When the (110) surface of FeAlSi (I4mm) is calculated with r2SCAN (remark: on (110), N next to Al, H to Fe), the r2SCAN activation energy for dissociation of adsorbed NH3 is 1.21 eV, the DFT-r2SCAN reaction barrier for NH3 dissociation starting from the free molecule and clean surface is 0.50 eV and the NH3 dissociation TS energy (r2SCAN) is 0.502 eV.